At the r²SCAN level, cubic Ti2MoIn in F-43m, No. 216 shows a density of 7.20 g cm⁻³, a cohesive energy of 4.34 eV per atom and an electronic density of states at the Fermi level N(EF) of 0.81 per eV per atom.